DFT results

According to hybrid DFT (HSE06), GaVO4 [F-43m] (cell parameters taken from AlVO4) has a lowest zone-center optical phonon frequency (negative if imaginary) of -155.6 cm⁻¹.

At the PET-MAD-S 1.6 (machine-learned potential) level, SrGeSSe [P4/mmm] shows a lowest zone-center optical phonon frequency (negative if imaginary) of -186.3 cm⁻¹.